{"compound": "CePt5", "space_group": "P6/mmm", "method": "DFT-r2SCAN", "conventional cell volume [Å³]": 110.6, "number of atoms in the cell": 6, "volume per atom [Å³]": 18.44}
{"compound": "La2O7Zr2 pyrochlore", "method": "HSEsol", "conventional cell volume (Z = 8) [Å³]": 1227, "volume per atom [Å³]": 13.94}
{"compound": "stibnite-type Bi2S3", "method": "PET-OMat (a learned potential that was trained on PBE), at its own relaxed structure and not DFT's", "conventional cell volume (Z = 4) [Å³]": 527.4}
{"compound": "rhombohedral Al2C5Ta4Ti2", "space_group": "R-3m", "method": "DFT-r2SCAN", "conventional cell volume (hexagonal axes) [Å³]": 485.5, "number of formula units Z": 3}
{"compound": "rhombohedral C3TiZr3", "space_group": "R3m", "method": "DFT-PBEsol", "conventional cell volume (hexagonal axes) [Å³]": 291.0, "number of formula units Z": 3}
{"compound": "monoclinic CoO4Pd", "space_group": "P2/m", "method": "DFT-r2SCAN", "conventional cell volume (6 atoms) [Å³]": 56.70, "volume per atom [Å³]": 9.450}
{"compound": "trigonal GaN2Sb", "space_group": "P3m1", "method": "PBE+D3(BJ)", "conventional cell volume (4 atoms) [Å³]": 62.56, "volume per atom [Å³]": 15.64}
{"compound": "trigonal BaIn3LaZn", "space_group": "P3m1", "method": "r²SCAN+SOC", "conventional cell volume (Z = 1) [Å³]": 180.0}
{"compound": "Ga3AlN2P2", "space_group": "Cmm2", "method": "DFT-HSE06", "conventional cell volume [Å³]": 244.8, "number of formula units Z": 2}
{"compound": "CaBe2Ge2-type As2Pt2Sr", "method": "PET-OMat-S (machine-learned potential)", "conventional cell volume [Å³]": 205.3, "number of formula units Z": 2}
{"compound": "rhombohedral Hf5N9Y6", "space_group": "R3m", "method": "DFT-r2SCAN", "conventional cell volume (hexagonal axes, 60 atoms) [Å³]": 870.6, "volume per atom [Å³]": 14.51}
{"compound": "tetragonal LiPS4Zn", "space_group": "I-4", "method": "DFT-r2SCAN", "conventional cell volume [Å³]": 298.9, "number of atoms in the cell": 14}
{"compound": "orthorhombic ZnSiN2", "space_group": "Pna21", "method": "SCAN", "conventional cell volume [Å³]": 163.5, "number of formula units Z": 4}
{"compound": "monoclinic FO3SeY", "space_group": "P2_1/m", "method": "SevenNet-l3i5 (machine-learned potential)", "conventional cell volume (12 atoms) [Å³]": 207.8, "volume per atom [Å³]": 17.31}
{"compound": "double perovskite BiCs2F6K", "method": "r²SCAN+rVV10", "conventional cell volume (Z = 4) [Å³]": 860.0, "volume per atom [Å³]": 21.50}
{"compound": "HfRe3S6Te2", "space_group": "P3m1", "method": "r²SCAN+D3(BJ)", "conventional cell volume (12 atoms) [Å³]": 246.3, "volume per atom [Å³]": 20.52}